According to r²SCAN+rVV10, Pm-3m BaZrO3(100), distorted by relaxation, on Fm-3m Pd(100) (remark: this method missed its lab check) has a film material's bulk k-value (static, out-of-plane) of 50.1 and a high-frequency relative permittivity ε_∞ of the film's bulk crystal along the interface normal of 4.51. At the r²SCAN+rVV10 level, fcc Pd(111) covered by tetragonal ZrO₂(101) (remark: this method missed its lab check) shows a film material's bulk k-value (static, out-of-plane) of 49.9 and a high-frequency relative permittivity ε_∞ of the film's bulk crystal along the interface normal of 5.11.